Simulation summary

Task: estimate the r²SCAN result for TaFeIrGa (F-43m).
Answer: reflectance (450 nm) 45 %, reflectance (550 nm) 47 %, reflectance (633 nm) 47 % and reflectance (650 nm) 47 %

Q: What does r²SCAN+rVV10 give for Co2Te3Se (C2/m, #12)?
A: The mean Bader basin volume (Co) is 11.6 Å³, the mean Bader basin volume (Te) is 27.1 Å³ and the mean Bader basin volume (Se) is 23.8 Å³.

Q: What does r²SCAN give for α-ThSi2-type LaSi2?
A: The formation energy is -0.69 eV per atom.
When it is measured, the formation enthalpy is -44.4 kcal/mol (298 K).

Q: What does LDA give for Au3Cu7 (C2/m, #12)?
A: The computed band gap is 0.00 eV.

Q: What does r²SCAN give for SrCa2GeO (P4/mmm, #123)?
A: The mean Bader charge (Sr) is 1.33 e, the mean Bader charge (Ca) is 1.37 e, the mean Bader charge (Ge) is -2.51 e and the mean Bader charge (O) is -1.56 e.

Q: What does r²SCAN and HSE06 give for Gd2Ge2O7 (P1, #1) (remark: signs depend on the cell's orientation)?
A: The piezoelectric stress coefficient (e21) is -0.02 C/m², the piezoelectric stress coefficient (e22) is -0.14 C/m², the piezoelectric stress coefficient (e23) is 0.44 C/m², the piezoelectric stress coefficient (e24) is -0.03 C/m², the piezoelectric stress coefficient (e25) is -0.01 C/m² and the piezoelectric stress coefficient (e26) is 0.24 C/m².

Q: What does r²SCAN with HSE06 band edges give for a Mg atom occupying an Y lattice site in Y3AlO6 (Cmc21, #36) (8b position, fractional coordinates 0.19, 0.39, 0.04, optimal growth conditions for forming the defect)?
A: The formation energy with Fermi level in mid gap is 0.08 eV.

Q: What does r²SCAN and r²SCAN+rVV10 give for C8H7O9Tb (P-1, #2)?
A: The highest polar longitudinal frequency is 3527 cm-1.

Task: estimate the r²SCAN + SOC result for ZrV4Mn5 (P4/mmm, #123).
Answer: magnetic anisotropy constant 0.24 MJ/m³, magnetic anisotropy energy 0.025 meV per magnetic atom, magnetic anisotropy field 2.0 T, magnetic hardness parameter 1.79, bound on the energy product 19 kJ/m³ and spin magnetisation 0.31 T

Q: What does r²SCAN+rVV10 give for C5H5CuN6O (P21/c)?
A: The elastic constant (C11) is 82.0 GPa, the elastic constant (C12) is 27.6 GPa, the elastic constant (C13) is 38.3 GPa, the elastic constant (C22) is 24.4 GPa, the elastic constant (C23) is 16.3 GPa and the elastic constant (C33) is 32.2 GPa.

Task: estimate the LDA result for NiCuSn6(10-10) surface (R-3, #148) (film thickness 8.9 Å) (remark: doubtful: the cells may differ in a second way, such as a distortion that only some of them made, so their differences needn't come from the stated change).
Answer: density of states within about 0.2 eV of the Fermi level 0.467 states/eV per atom

Task: estimate the r²SCAN+rVV10 shifted to the HSE06 gap result for HgP2 (P63/mmc).
Answer: onset of direct absorption at 10 per μm 1.03 eV and direct absorption at 589 nm 42 per μm